In experiments on PtS (P42/mmc), the standard entropy is 55.1 J/(mol K) (298 K). When tetragonal platinum(II) sulfide (PtS) is calculated with r2SCAN, the entropy at 298.15 K is 55.82 J/(mol K).
Measurements on Gd3Cu4Ge4 (Immm) find a density of 8.2 g/cm³ (Gd6Cu8Ge8 type). When Gd3Cu4Ge4 (space group #71) is calculated with r2SCAN, the ΔE_hull is 0.0 meV per atom, the atomization energy per atom is 4.57 eV per atom, the density of states at the Fermi energy is 0.21 per eV per atom, the bare Sommerfeld coefficient is 5.4 mJ/(mol K²) and the mass density is 8.60 g/cm^3.